Calculated properties

crystal; symmetry; functional; result
Co1 Cu3 Mo4 Nb4 Ti4; P-43m; r2SCAN meta-GGA; "volume of the unit cell 246.7 Å³; number of atoms in the cell 16"
Bi1 Sb1 Se1 Te2; R3m; SCAN+rVV10; "volume of the unit cell (hexagonal axes) 943.9 Å³; number of atoms in the cell 30"